[DFT-HSE06] Zr2Ni2GaSb (I-42d): E_f = -0.8 eV per atom
[r2SCAN+rVV10] K2RhBr2Cl4 (I4/mmm): plasma frequency = 1.40 eV, root mean square (RMS) electron velocity on the Fermi surface = 1.98 ×10⁵ m/s, figure of merit ρ_0λ = 53.1 ×10⁻¹⁶ Ω m², plasma frequency along the direction where it is lowest = 1.30 eV, highest plasma frequency ω_p in any direction = 1.59 eV, ρ × λ (best axis) = 42.3 ×10⁻¹⁶ Ω m²